Calculated properties

According to r²SCAN, PdCuAl (#63) has a shortest Cu–Al bond length of 2.51 Å and a shortest Pd–Al bond length of 2.58 Å.
At the r²SCAN level, PbTiO3 (#74) shows a shortest Ti–O bond length of 1.97 Å and a shortest Pb–O bond length of 2.67 Å.